Simulation summary

[r2SCAN meta-GGA] K4SrU3O12 (#229): enthalpy of formation = -3.04 eV atom⁻¹